Calculated properties

At the Ziman's formula (on r²SCAN's electron-phonon coupling, with PBEsol's spin-orbit correction) level, tetragonal BiTh3Te2 (No. 123) shows a temperature coefficient of the phonon-limited resistivity at 300 K (r2SCAN, with any spin-orbit correction) of 0.343 % per K.